Simulation summary

tetragonal LaPd6Bi (space group P4/mmm)
functional: r2SCAN
density of states at the Fermi energy including spin-orbit interaction: 0.29 per eV per atom

tetragonal Pd2AuZn3 (space group P4/mmm)
functional: r2SCAN
density of states at the Fermi energy including spin-orbit interaction: 0.28 per eV per atom

hexagonal RbAmTe2 (space group P6_3/mmc)
functional: r2SCAN+rVV10
density of states at the Fermi energy including spin-orbit interaction: 0.78 per eV per atom

tetragonal Ta2Fe6B (space group I4/mmm)
functional: r2SCAN
density of states at the Fermi energy including spin-orbit interaction: 0.73 per eV per atom
E_coh with spin-orbit coupling: 5.35 eV per atom

monoclinic Mn2Pd6Sb (space group C2/m)
functional: r2SCAN
density of states at the Fermi energy including spin-orbit interaction: 0.56 per eV per atom

orthorhombic AuP2 (space group Cmmm)
functional: r2SCAN
density of states at the Fermi energy including spin-orbit interaction: 0.40 per eV per atom

LiSnS2 (space group R-3m)
functional: r2SCAN
density of states at the Fermi energy including spin-orbit interaction: 0.35 per eV per atom

tetragonal Ag2CuTeSe4 (space group I-4)
functional: r2SCAN+rVV10
density of states at the Fermi energy including spin-orbit interaction: 0.54 per eV per atom

rhombohedral YNi4ZnSn2 (space group R-3m)
functional: r2SCAN
density of states at the Fermi energy including spin-orbit interaction: 0.55 per eV per atom

orthorhombic Sr2RhIrIn4 (space group Amm2)
functional: r2SCAN
density of states at the Fermi energy including spin-orbit interaction: 0.50 per eV per atom

tetragonal HfTi3Fe2 (space group P4/mmm)
functional: r2SCAN
density of states at the Fermi energy including spin-orbit interaction: 0.87 per eV per atom
E_coh with spin-orbit coupling: 4.95 eV per atom

FeRh6Ir5 (space group Immm)
functional: r2SCAN
density of states at the Fermi energy including spin-orbit interaction: 1.01 per eV per atom
E_coh with spin-orbit coupling: 5.73 eV per atom

tetragonal ThRu4B4 (space group I4_1/acd)
functional: r2SCAN
density of states at the Fermi energy including spin-orbit interaction: 0.11 per eV per atom

hexagonal YAuGe (space group P6_3mc)
functional: r2SCAN
density of states at the Fermi energy including spin-orbit interaction: 0.10 per eV per atom

tetragonal HgAs2 (space group I4_122)
functional: r2SCAN+rVV10
density of states at the Fermi energy including spin-orbit interaction: 0.10 per eV per atom

orthorhombic LaPd2Au10 (space group Fmmm)
functional: r2SCAN
density of states at the Fermi energy including spin-orbit interaction: 0.34 per eV per atom

orthorhombic BiMg2IrO8 (space group Cmmm)
functional: r2SCAN
density of states at the Fermi energy including spin-orbit interaction: 0.13 per eV per atom

orthorhombic MgIrGe2 (space group Cmcm)
functional: r2SCAN
density of states at the Fermi energy including spin-orbit interaction: 0.26 per eV per atom

PuCu2P2 (space group P-3m1)
functional: r2SCAN
density of states at the Fermi energy including spin-orbit interaction: 0.85 per eV per atom

ScMg2SnC (space group P4/mmm)
functional: r2SCAN
density of states at the Fermi energy including spin-orbit interaction: 0.45 per eV per atom

rhombohedral Pd3CuSb8 (space group R-3)
functional: r2SCAN
density of states at the Fermi energy including spin-orbit interaction: 0.35 per eV per atom

rhombohedral LaScSb2 (space group R-3m)
functional: r2SCAN+rVV10
density of states at the Fermi energy including spin-orbit interaction: 0.14 per eV per atom

rhombohedral SrMo6Te8 (space group R-3)
functional: r2SCAN+rVV10
density of states at the Fermi energy including spin-orbit interaction: 0.31 per eV per atom

triclinic NH4AuI3 (space group P-1)
functional: r2SCAN+rVV10
density of states at the Fermi energy including spin-orbit interaction: 0.07 per eV per atom

tetragonal TaNb2Ir3 (space group P4/mmm)
functional: r2SCAN
density of states at the Fermi energy including spin-orbit interaction: 0.74 per eV per atom
E_coh with spin-orbit coupling: 7.17 eV per atom

orthorhombic La3Ag9Au2 (space group Immm)
functional: r2SCAN
density of states at the Fermi energy including spin-orbit interaction: 0.50 per eV per atom

orthorhombic Ca2Ir2In (space group Immm)
functional: r2SCAN
density of states at the Fermi energy including spin-orbit interaction: 0.49 per eV per atom

hexagonal YPdPb (space group P-62m)
functional: r2SCAN
density of states at the Fermi energy including spin-orbit interaction: 0.32 per eV per atom

Ti6PdSb2 (space group P-62m)
functional: r2SCAN
density of states at the Fermi energy including spin-orbit interaction: 0.78 per eV per atom

orthorhombic MgPdAuGa (space group Pmmm)
functional: r2SCAN
density of states at the Fermi energy including spin-orbit interaction: 0.28 per eV per atom

cubic BaSr3Au4 (space group Im-3m)
functional: r2SCAN
density of states at the Fermi energy including spin-orbit interaction: 0.68 per eV per atom

monoclinic Sr2YHfO6 (space group P2_1/c)
functional: r2SCAN
density of states at the Fermi energy including spin-orbit interaction: 0.71 per eV per atom